AlCoCuTi [F4̄3m, No. 216], on the lattice of TiIrCoAl by HSE06 -> min. optical phonon freq. at Γ (imag. as negative) 172.0 cm-1
Cd₄S₅Sn [I4/mmm, No. 139], at 1 GPa by r2SCAN -> min. optical phonon freq. at Γ (imag. as negative) 42.23 cm-1
Bi₄Te₃ [R3̄m, No. 166] by r2SCAN+D3(BJ) -> min. optical phonon freq. at Γ (imag. as negative) 13.67 cm-1
Ba₂MgS₄Sr [Cmmm, No. 65] by PBEsol -> min. optical phonon freq. at Γ (imag. as negative) -107.5 cm-1, mean high-frequency relative permittivity 5.283, n_avg (long-wavelength limit, mean over directions) 2.298
K2NiF4-type Ca₂O₄Si by r2SCAN+D3(BJ) -> min. optical phonon freq. at Γ (imag. as negative) 206.7 cm-1, mean high-frequency relative permittivity 3.498, n_avg (long-wavelength limit, mean over directions) 1.870, birefringence (ne − no) 0.007; vs observed: Ca2O4Si (larnite): refractive index 1.715 (at 589 nm, single tabulated value); Ca2O4Si (larnite, P21/c): size of the birefringence 0.023 (at 589 nm)
Mo₃V₄Zr [P4/mmm, No. 123] by PET-OMat-S (machine-learned potential) -> min. optical phonon freq. at Γ (imag. as negative) 111.2 cm-1
Al₂As₂GaInSb₂ [Pm, No. 6], +0.75% biaxial strain in the (010) plane by PBEsol -> min. optical phonon freq. at Γ (imag. as negative) 39.25 cm-1
Be₂MgS₂Se [Cc, No. 9], +2.4% uniaxial strain along [001], other dimensions held by HSE06 -> min. optical phonon freq. at Γ (imag. as negative) 96.38 cm-1
MgHgS2 [I41/amd] by LDA -> min. optical phonon freq. at Γ (imag. as negative) 47.26 cm-1
HgMg₂Se₄Zn [P3m1, No. 156] by PBEsol -> min. optical phonon freq. at Γ (imag. as negative) 23.33 cm-1
Ca3Zn5O8 [P3m1] by PET-MAD-S 1.6 (machine-learned potential) -> min. optical phonon freq. at Γ (imag. as negative) 21.13 cm-1
InNi₃Se₂Sn [R3̄m, No. 166] by PET-OMat-S (machine-learned potential) -> min. optical phonon freq. at Γ (imag. as negative) 79.53 cm-1
CdSnSe2 [P4/mmm] by HSE06 -> min. optical phonon freq. at Γ (imag. as negative) 22.29 cm-1
Ge₂HfMo₂Zr [I4mm, No. 107] by HSE06 -> min. optical phonon freq. at Γ (imag. as negative) 105.1 cm-1
B-type O₃Y₂, +0.75% uniaxial strain along [100] by PBEsol -> min. optical phonon freq. at Γ (imag. as negative) 90.68 cm-1
BiIr₂SbTi₂ [P4̄m2, No. 115] by PET-OMAD-S (machine-learned potential) -> min. optical phonon freq. at Γ (imag. as negative) 68.28 cm-1
C₇H₇ClO₄ [P1̄, No. 2], at 2 GPa by PET-MAD-S 1.6+D3(BJ) (machine-learned potential) -> min. optical phonon freq. at Γ (imag. as negative) 54.44 cm-1
GaIn₃O₁₂Sc₄ [P1̄, No. 2] by r2SCAN -> min. optical phonon freq. at Γ (imag. as negative) -98.51 cm-1, mean high-frequency relative permittivity 4.499, n_avg (long-wavelength limit, mean over directions) 2.121
hexagonal Mn3Sn [P63/mmc] by HSE06 -> min. optical phonon freq. at Γ (imag. as negative) 96.51 cm-1
GeInS [R3̄m, No. 166] by LDA -> min. optical phonon freq. at Γ (imag. as negative) 43.89 cm-1
CdZn3S2Se2 [Amm2] by PBEsol -> min. optical phonon freq. at Γ (imag. as negative) 40.64 cm-1
La6Cu3Ni [Amm2], -0.5% uniaxial strain along [010] by PET-OMAD-S (machine-learned potential) -> min. optical phonon freq. at Γ (imag. as negative) -43.15 cm-1
AsLa₂Te [P4/mmm, No. 123], on the lattice of La2AsSe by AM05 -> min. optical phonon freq. at Γ (imag. as negative) 64.67 cm-1
Ba₂Br₂HgO₂ [C2/m, No. 12] by r2SCAN -> min. optical phonon freq. at Γ (imag. as negative) 61.83 cm-1, mean high-frequency relative permittivity 3.623, n_avg (long-wavelength limit, mean over directions) 1.903